Simulation summary

Calculations on hexagonal YRhTe (space group P6_3mc) with optB86b-vdW yield a unit cell volume (6 atoms) of 129.4 Å³.
With rev-vdW-DF2, we obtain for monoclinic KMoOCl5 (space group C2/m) a unit cell volume of 850.9 Å³, a number of atoms in the cell of 32 and a volume per atom of 26.59 Å³.
With GGA-PBEsol, we obtain for Ba3Au2Cd2As4 (space group P-3m1) a unit cell volume (11 atoms) of 292.3 Å³.
With r²SCAN+rVV10, we obtain for C17H16ClN3O2 (space group P-1) a unit cell volume (78 atoms) of 741.0 Å³ and a volume per atom of 9.500 Å³.
Calculations on monoclinic RhCuTe4 (space group P2/m) with r²SCAN+D3(BJ) yield a unit cell volume (6 atoms) of 148.2 Å³.
With r²SCAN+rVV10, we obtain for tetragonal CdZn3Te4 (space group P-4m2) a unit cell volume of 237.0 Å³ and a number of formula units Z of 1.
With r²SCAN+rVV10, we obtain for tetragonal ReGaGe (space group I4mm) a unit cell volume (6 atoms) of 85.74 Å³.
With SevenNet-0 (machine-learned potential), we obtain for rhombohedral NbMoCo10 (space group R-3) a unit cell volume (hexagonal axes, 36 atoms) of 420.5 Å³.
With vdW-DF2, we obtain for monoclinic gadolinium calcium oxoborate (space group Cm) a unit cell volume of 474.8 Å³ and a number of atoms in the cell of 36.
With HSE06, we obtain for rhombohedral Ba2PbTeO6 (space group R-3) a unit cell volume (hexagonal axes) of 485.7 Å³ and a number of atoms in the cell of 30.
With GGA-PBEsol, we obtain for tetragonal IrRuNi4Al6 (space group I4mm) a unit cell volume of 295.7 Å³, a number of formula units Z of 2 and a volume per atom of 12.32 Å³.
With r²SCAN, we obtain for tetragonal NiCuAs (space group P4/nmm) a unit cell volume of 79.56 Å³ and a number of formula units Z of 2.
Calculations on trigonal CaInGeH (space group P3m1) with r²SCAN+D3(BJ) yield a unit cell volume (4 atoms) of 79.50 Å³ and a volume per atom of 19.88 Å³.
With r²SCAN, we obtain for hexagonal Mg6HgCd2 (space group P-62m) a unit cell volume of 192.1 Å³ and a number of atoms in the cell of 9.
With GGA-PBEsol, we obtain for hexagonal TiWN2 (space group P-6m2) a unit cell volume (Z = 1) of 38.94 Å³.
With r²SCAN, we obtain for orthorhombic V3Ru7 (space group Immm) a unit cell volume (Z = 2) of 269.0 Å³ and a volume per atom of 13.45 Å³.